Simulation summary

r2SCAN+rVV10 run on monoclinic Co2 Nb4 Pt1 Se12 (C2/m) finished: energy above hull (E_hull) = 0.0 meV/atom, atomisation energy per atom = 4.77 eV/atom, Fermi-level density of states = 0.15 per eV per atom, bare Sommerfeld coefficient = 6.6 mJ/(mol K²), volumetric mass density = 6.69 g/cm3, ΔHf (incl. SOC) = -0.792 eV/atom
DFT (r2SCAN) run on rhombohedral Cd1 Pd4 Sc3 (R-3m) finished: energy above hull (E_hull) = 0.0 meV/atom, atomisation energy per atom = 4.53 eV/atom, Fermi-level density of states = 0.61 per eV per atom, bare Sommerfeld coefficient = 11.60 mJ/(mol K²), volumetric mass density = 7.96 g/cm3
DFT (r2SCAN) run on orthorhombic C7 Cr2 Sc5 (Cmmm) finished: energy above hull (E_hull) = 19 meV/atom, atomisation energy per atom = 6.25 eV/atom, Fermi-level density of states = 0.21 per eV per atom, bare Sommerfeld coefficient = 6.9 mJ/(mol K²), volumetric mass density = 4.17 g/cm3
DFT (r2SCAN) run on cubic Ni1 Pt1 Sc1 Sn1 (F-43m) finished: energy above hull (E_hull) = 96 meV/atom, atomisation energy per atom = 5.14 eV/atom, Fermi-level density of states = 0.53 per eV per atom, bare Sommerfeld coefficient = 5.00 mJ/(mol K²), volumetric mass density = 10.53 g/cm3, ΔHf (incl. SOC) = -0.719 eV/atom
DFT (r2SCAN) run on orthorhombic In1 Ir2 Ni1 Zn2 Zr3 (Amm2) finished: energy above hull (E_hull) = 41 meV/atom, atomisation energy per atom = 5.26 eV/atom, Fermi-level density of states = 0.60 per eV per atom, bare Sommerfeld coefficient = 12.69 mJ/(mol K²), volumetric mass density = 10.33 g/cm3, ΔHf (incl. SOC) = -0.665 eV/atom
DFT (r2SCAN) run on tetragonal Co1 Mg2 Sc2 (I4/mmm) finished: energy above hull (E_hull) = 0.0 meV/atom, atomisation energy per atom = 3.43 eV/atom, Fermi-level density of states = 0.28 per eV per atom, bare Sommerfeld coefficient = 3.35 mJ/(mol K²), volumetric mass density = 3.25 g/cm3
DFT (r2SCAN) run on monoclinic Cu2 Ni1 S4 Sn1 (C2) finished: energy above hull (E_hull) = 18 meV/atom, atomisation energy per atom = 3.88 eV/atom, Fermi-level density of states = 0.11 per eV per atom, bare Sommerfeld coefficient = 2.00 mJ/(mol K²), volumetric mass density = 4.71 g/cm3, ΔHf (incl. SOC) = -0.434 eV/atom
DFT (r2SCAN) run on La2NiAu3Ge4 (P-4m2) finished: energy above hull (E_hull) = 63 meV/atom, atomisation energy per atom = 4.45 eV/atom, Fermi-level density of states = 0.45 per eV per atom, bare Sommerfeld coefficient = 10.6 mJ/(mol K²), volumetric mass density = 10.01 g/cm3, ΔHf (incl. SOC) = -0.642 eV/atom
DFT (r2SCAN) run on tetragonal Ag1 Cu2 Mg2 Zn5 (P4/mbm) finished: energy above hull (E_hull) = 76 meV/atom, atomisation energy per atom = 2.23 eV/atom, Fermi-level density of states = 0.30 per eV per atom, bare Sommerfeld coefficient = 7.1 mJ/(mol K²), volumetric mass density = 6.67 g/cm3
DFT (r2SCAN) run on LaFe5As3 (Cmcm) finished: energy above hull (E_hull) = 60 meV/atom, atomisation energy per atom = 4.39 eV/atom, Fermi-level density of states = 0.45 per eV per atom, bare Sommerfeld coefficient = 9.63 mJ/(mol K²), volumetric mass density = 7.37 g/cm3
DFT (r2SCAN) run on orthorhombic Ag1 In1 Pd1 Pt1 (Pmmm) finished: energy above hull (E_hull) = 12 meV/atom, atomisation energy per atom = 4.16 eV/atom, Fermi-level density of states = 0.21 per eV per atom, bare Sommerfeld coefficient = 1.96 mJ/(mol K²), volumetric mass density = 13.09 g/cm3, ΔHf (incl. SOC) = -0.381 eV/atom
DFT (r2SCAN) run on tetragonal Ga1 Ir1 Rh1 Zr1 (I-4m2) finished: energy above hull (E_hull) = 0.0 meV/atom, atomisation energy per atom = 6.17 eV/atom, Fermi-level density of states = 0.23 per eV per atom, bare Sommerfeld coefficient = 2.20 mJ/(mol K²), volumetric mass density = 12.09 g/cm3, ΔHf (incl. SOC) = -0.888 eV/atom